First-principles data

With r²SCAN, we obtain for the rubidium silver vanadium oxide RbAg2VO4 [No. 121] a computed band gap of 1.74 eV. With r²SCAN, we obtain for the (0 0 1) surface of tantalum gallium boride Ta5GaB2 [No. 140] a work function φ of 4.75 eV. With r²SCAN, we obtain for Rb2IrTe3O12 [C2/m] an average Bader volume of Rb of 27.1 Å^3, an average Bader volume of Ir of 12.2 Å^3, an average Bader volume of Te of 8.6 Å^3 and an average Bader volume of O of 14.0 Å^3. Calculations on the lithium gold fluoride LiAu2F8 [No. 12] with r2SCAN+rVV10 yield a net spin moment of 0.00 μB per atom.